formula & space group & functional & lowest zone-center optical phonon frequency (negative if imaginary) [cm⁻¹] \\
\hline
scandium orthotantalate (ScTaO$_{4}$) & Cmmm & LDA & 67.83 \\
Sc$_{3}$As$_{2}$ & R$\bar{3}$m & HSE06 & -34.80 \\
zirconium disulphide (ZrS$_{2}$) & R$\bar{3}$m & optB88-vdW & 145.8 \\
GaZn$_{2}$Mo & P4/mmm & BLYP & 119.7 \\
HgZn4S4Se & R3m & r2SCAN & 21.88 \\
Mn3Co4Ge & I4/mmm & PBEsol & 172.4 \\
Cu$_{2}$BaP$_{2}$ & P4/nmm & HSE06 & 83.18 \\
SnCdCu$_{2}$SSe$_{3}$ & Cm & optPBE-vdW & 44.01 \\